Na4CdO3 (Imm2, no. 44); derived from G0W0 from HSE06; E_g(G0W0) − E_g(HSE06): 1.27 eV